First-principles data

With HSE06, we obtain for magnesium zinc carbide (MgZnC) in #93 a unit cell volume of 147.4 Å³ and a number of atoms in the cell of 12.
With r²SCAN+rVV10, we obtain for C7H7LiO4 in P21/c a volume of the conventional unit cell of 719.0 Å³, a number of formula units Z of 4 and a volume per atom of 9.460 Å³.
With r2SCAN, we obtain for alpha-nickel monosulfide in #194 a unit-cell volume (4 atoms) of 52.67 Å³ and a volume per atom of 13.17 Å³.
With r²SCAN+rVV10, we obtain for CoGa2Se3 in C2/m a unit cell volume of 516.0 Å³ and a number of atoms in the cell of 24.